{"compound": "Ta₃Mo₂", "space_group": "No. 166", "method": "DFT-HSE06", "average volume per atom [Å^3/atom]": 17}
{"compound": "3R-NbS2", "space_group": "R3m", "method": "r²SCAN+D3(BJ)", "average volume per atom [Å^3/atom]": 19}
{"compound": "NiPtCrO₆", "space_group": "No. 163", "method": "r²SCAN+U", "average volume per atom [Å^3/atom]": 10}
{"compound": "TlZn₂NpBr₈", "space_group": "No. 148", "method": "r²SCAN+rVV10", "average volume per atom [Å^3/atom]": 31}